Computed values

Task: estimate the r2SCAN+rVV10 result for Bi<sub>6</sub>GeSe<sub>10</sub> [No. 166].
Answer: cell volume V (hexagonal axes, 51 atoms) 1439 Å³ and volume per atom 28.21 Å³

Q: What does r2SCAN give for RhZr<sub>2</sub> [No. 139]?
A: The unit cell volume is 115.6 Å³, the number of formula units Z is 2 and the volume per atom is 19.27 Å³.

Q: What does r2SCAN give for Cu<sub>3</sub>Ga<sub>4</sub>La<sub>2</sub>Sn [No. 115]?
A: The unit cell volume is 194.4 Å³ and the number of atoms in the cell is 10.

Q: What does r2SCAN give for B<sub>2</sub>TaV<sub>2</sub>W [No. 38]?
A: The cell volume V is 140.0 Å³ and the number of atoms in the cell is 12.